Computed values

| Crystal | Space group | Functional | Energy above the hull (EAH) [meV per atom] | Atomisation energy per atom [eV per atom] | Electronic density of states at the Fermi level N(E$_F$) [per eV per atom] | Unenhanced Sommerfeld coefficient γ [mJ/(mol K²)] | D$_{calc}$ [g/cm^3] | ΔH$_f$ (incl. SOC) [eV per atom] |
|---|---|---|---|---|---|---|---|---|
| AuLa$_2$Ca | No. 99 | r²SCAN | 77 | 3.75 | 0.91 | 8.56 | 6.61 | -0.415 |
| Zn$_2$Ir$_3$Mg$_3$B | No. 189 | r²SCAN | 29 | 4.41 | 0.17 | 3.60 | 10.7 | -0.432 |